Calculated properties

1. MgZrN2 (space group R-3m): HSE06 electron complexity factor (HSE06) 4.1, HSE06 conduction-band effective mass in the light-mass direction 0.37 m0, HSE06 electron effective mass along the heaviest direction 0.39 m0, assured n-type complexity factor calculated with the HSE06 hybrid functional 4.1, assured DOS mass m_d* for electrons from HSE06 0.97 m0, HSE06 minimum same-k energy spacing from the lowest conduction band to the next near the conduction band minimum (up to 5 eV) 4.31 eV